According to r2SCAN meta-GGA, tetragonal La2NiPt3Ga4 (P-4m2, tetragonal) has a La 5d partial density of states at the Fermi level per eV per La atom of 0.85, a La 4f partial density of states at the Fermi level per eV per La atom of 0.10, a Ni 3d partial density of states at the Fermi level per eV per Ni atom of 0.84, a Pt 5d partial density of states at the Fermi level per eV per Pt atom of 0.31, a Ga 4s partial density of states at the Fermi level per eV per Ga atom of 0.061 and a Ga 4p partial density of states at the Fermi level per eV per Ga atom of 0.60.